Computed values

Task: estimate the r2SCAN result for monoclinic GdBiO4 (010) in #15 (2 O termination above Gd).
Answer: outward displacement of the outermost O atoms relative to the slab centre -0.04 Å

Q: What does r2SCAN give for tetragonal VCr4Mn5 in #123?
A: The bulk modulus B is 89 GPa.

Task: estimate the r2SCAN result for tetragonal FeNi4Rh4 in #139.
Answer: reflectance at 450 nm 66 %, reflectance at 550 nm 69 %, reflectance at 633 nm 72 % and reflectance at 650 nm 72 %

Task: estimate the PBEsol result for monoclinic Ge2Bi2Te5 in #8 (remark: doubtful: the gap is so narrow that the bands may be crossed or inverted).
Answer: theoretical energy band gap 0.08 eV

Task: estimate the r2SCAN+rVV10 with HSE06 band edges result for YPt2(110) [Fd-3m]/Te(10-10) [P3_121] (remark: this method failed a lab check: a barrier's change between two metals on one substrate).
Answer: n-type Schottky barrier 0.57 eV and p-type Schottky barrier -0.16 eV

Q: What does r2SCAN give for orthorhombic CaNi2Al3 in #63?
A: The unscreened Drude plasma energy is 3.93 eV, the lowest principal unscreened plasma frequency is 3.58 eV, the lowest plasmon frequency is 14.62 eV, the solar absorptivity of the opaque material is 45 %, the visible light transmittance of a 10 nm film is 33 % and the hyperbolic bandwidth is 0.00 eV.

Q: What does r2SCAN+rVV10 with HSE06 band edges give for Ni_{Mo} in molybdenite (MoS2) in #194 (remark: The perfect crystal gains by a distortion that a defect or a carrier set off in another calculation, so it is probably unstable at 0 K, and these numbers are for the undistorted form)?
A: The zero-phonon line for electron capture in charge state 0 is 0.82 eV, the lattice reorganization energy λ (e⁻ capture, initial q = 0) is 0.07 eV, the Eem (radiative e⁻ capture, initial charge 0) is 0.75 eV and the photoluminescence linewidth at room temperature for recombination of a conduction-band electron with the defect in charge state 0 is 0.14 eV.

Q: What does r2SCAN+U give for monoclinic AlWO4 in #14?
A: The heat of formation is -2.62 eV per atom.